First-principles data

Compound  Symmetry  Theory  Result
Li1 Sn1 Te2  R-3m  DFT-r2SCAN  cell volume V (hexagonal axes, Z = 3) 332.2 Å³; volume per atom 27.68 Å³
Hf2 Mo1 Pd1  P4/mmm  DFT-HSE06  unit-cell volume 72.73 Å³; number of formula units Z 1; volume per atom 18.18 Å³